crystal, symmetry, case, theory, result
Hf3 Nb3 Si2, R-3, "superlattice, 2/2 stacking", DFT-PBEsol, D(E) averaged from about 0.4 eV below to about 0.4 eV above EF 1.011 states/eV per atom
B1 C2 Ta1 Zr2, C2/m, -, DFT-r2SCAN, D_calc 8.77 g/cm3; cohesive energy per atom 7.70 eV/atom; total density of states (TDOS) at EF 0.249 per eV per atom